We ran HSE06+SOC on electron transport in antifluorite Rb$_{2}$Se and found that its Seebeck coefficient at 600 K (doping 1e+18 per cm³) is -440 μV/K, its Seebeck coefficient at 600 K (doping 1e+19 per cm³) is -247 μV/K and its Seebeck coefficient at 600 K (doping 1e+20 per cm³) is -89 μV/K.
We ran r2SCAN+SOC on holes in the valence band of Bi$_{2}$Te$_{3}$ [Fmm2] (remark: The undoped crystal's own electrons and holes change the coefficient by 10 μV/K or more up to 10¹⁹ per cm³ at 300 K, up to 10²⁰ at 600 K and up to 10²⁰ at 900 K, and the second set's often at heavier doping and lower temperature too. Those values, of which some even have their sign reversed, hang on the gap, and on giving electrons and holes the same relaxation time. r2SCAN usually makes a gap too narrow. HSE06 gives these bands a gap of 0.17 eV) and found that its Seebeck coefficient at 600 K (doping 1e+18 per cm³) is -49 μV/K, its Seebeck coefficient at 600 K (doping 1e+19 per cm³) is 24 μV/K, its Seebeck coefficient at 600 K (doping 1e+20 per cm³) is 229 μV/K and its Seebeck coefficient at 600 K (doping 1e+21 per cm³) is 99 μV/K.
When electron transport in BaCu$_{4}$As$_{2}$ [R$\bar{3}$m] is calculated with r2SCAN+SOC (remark: The undoped crystal's own electrons and holes change the coefficient by 10 μV/K or more up to 10²¹ per cm³ at 300 K, up to 10²¹ at 600 K and up to 10²¹ at 900 K, and the second set's often at heavier doping and lower temperature too. Those values hang on the overlap, and on giving electrons and holes the same relaxation time. r2SCAN can close a real gap), the Seebeck coefficient at 600 K (doping 1e+21 per cm³) is -11 μV/K.
When electron transport in Cd$_{5}$SeS$_{4}$ [R3m] is calculated with r2SCAN+SOC, the Seebeck coefficient at 600 K (doping 1e+18 per cm³) is -341 μV/K, the Seebeck coefficient at 600 K (doping 1e+19 per cm³) is -160 μV/K and the Seebeck coefficient at 600 K (doping 1e+20 per cm³) is -51 μV/K.
We ran HSE06+SOC on electron transport in Y$_{2}$ZnSe$_{4}$ [Fd$\bar{3}$m] and found that its Seebeck coefficient at 600 K (doping 1e+18 per cm³) is -390 μV/K, its Seebeck coefficient at 600 K (doping 1e+19 per cm³) is -202 μV/K and its Seebeck coefficient at 600 K (doping 1e+20 per cm³) is -68 μV/K.